DFT results

magnesium hafnium nitride (MgHf3N) (Cmcm, orthorhombic) | r2SCAN | absorption cross section per particle volume (C_abs/V) for a small sphere immersed in water, 400 to 700 nm: 16 μm²/μm³ | absorption cross section per particle volume (C_abs/V) for a small sphere immersed in water, 700 to 1350 nm: 5.9 μm²/μm³
Pmc21 AlInN2(010) [wurtzite (10-10)] on P42/mnm GeO2(110) | r2SCAN+rVV10 with HSE06 band edges | valence band lineup (AlInN2 measured from GeO2): 1.77 eV | conduction band lineup (AlInN2 measured from GeO2): 0.54 eV
W-Al compound W3Al (Pm-3n, cubic) | r2SCAN | magnetization M: 0.0 μB/atom
V2SiO4 (Pnma, orthorhombic), at a temperature of 600 K | r2SCAN+U | lattice contribution to the thermal conductivity parallel to a: 7.1 W/mK | lattice thermal conductivity along the b axis: 8.8 W/mK | lattice thermal conductivity along the c axis: 11 W/mK
scandium zirconium tantalum oxide (ScZrTaO6) (P4_2nm, tetragonal), (100) face, 9.6 Å slab | HISS+SOC | surface ionization potential: 9.5 eV
Hf2PtSSe5 (P3m1, trigonal) | r2SCAN | effective mass of electrons: 0.51 m_e
V2IrB2 (Pnnm) | PBEsol+DMFT at 600 K with a fixed double counting | magnetic-ion contribution to the states at the poorer edge of the DMFT gap (0 if there is no gap or a wide band sets it): 0.00 %
K3Ta2S11 (C2/c) | r2SCAN+rVV10 | formation energy: -1.0 eV atom⁻¹
BaPdTeO6 (P312, trigonal) | r2SCAN | Te–O nearest-neighbor distance: 1.94 Å | Pd–O nearest-neighbor distance: 2.01 Å | Ba–O nearest-neighbor distance: 2.68 Å
indium tungsten oxide (InWO4) (P2/c, monoclinic), (110) face | r2SCAN | E_surf: 0.4 J/m²
potassium nonahydridorhenate(VII) (K2ReH9) (P-62m, hexagonal) | HSE06+D3 | computed direct gap Eg^dir: 6.53 eV
defect chalcopyrite magnesium gallium selenide | G0W0@r2SCAN | computed difference between the direct and fundamental G0W0 band gaps without excitonic effects: 0.00 eV
barium calcium titanium oxide (BaCa2Ti2O7) (I4/mmm, tetragonal) | r2SCAN shifted to the HSE06 gap | refractive index perpendicular to the c axis at 589 nm: 2.20 | RI at 589 nm (along c): 2.25
SnGe5S3Te3 (P1), I substituting for Te (site 3 of 3), 1 in 12 | PBEsol | cell length a: 4.028 Å | lattice parameter b: 6.769 Å | c lattice constant: 11.18 Å | doped-site bond distance d_avg, averaged over the 6 nearest neighbours: 3.068 Å | change in average atomic volume: -0.393 %
yttrium disilicide (YSi2) (P6/mmm, hexagonal), +1.6% axial strain along [0001] at fixed cross-section | r2SCAN (remark: without LO-TO splitting) | highest optical phonon frequency at Γ: 403 cm^-1
In4AsP3 (P-43m), (210) surface | r2SCAN | E_surf: 0.9 J/m²
silver hafnium fluoride (Ag3HfF9) (Cc, monoclinic) | r2SCAN | density of states effective mass for electrons: 12 m_e | conduction-band effective DOS at 300 K: 1.1e+21 cm⁻³ | spacing of the two lowest conduction bands in the spin channel of the CBM: 0.32 eV | hole effective mass mh*: 12 m_e | hole DOS effective mass: 9.9 m_e | effective density of states in the valence band at 300 K: 7.8e+20 cm⁻³
alpha-VO(HPO4)·2H2O | r2SCAN+U+rVV10 | b-axis hole mass mh,b: 15 m_e
potassium silver chromium bromide (KAgCrBr6) (P312, trigonal) | r2SCAN+U+rVV10 | magnetization M: 0.2 μB/atom
barium lanthanum oxide (Ba2La2O5) (C2/m, monoclinic) | MACE-MPA-0 (machine-learned potential) | bulk modulus B0: 86 GPa
octalithium plumbate (Li8PbO6) (R-3, rhombohedral), aluminum-on-lead substitution (Al_Pb) | r2SCAN with HSE06 band edges (remark: further charges may be stable) | unpaired electron count at charge +1: 2 | unpaired electron count at charge 0: 1 | unpaired electron count at charge -1: 0.00
lanthanum zirconium oxide (La4Zr3O12) (P-1, triclinic) | HSE06 | computed E_gap: 5.5 eV
CaB12Cl12 (C2/c) | r2SCAN+rVV10 | main component Vzz of the EFG tensor at Ca: 2.87 ×10²¹ V/m² | (Vxx − Vyy)/Vzz at the Ca site: 0.13 | Ca NQCC (absolute value): 2.83 MHz | highest ν_NQR(Ca): 0.606 MHz
KCd4Sb3 (R-3m) | r2SCAN+rVV10 | DOS at EF: 0.032 per eV per atom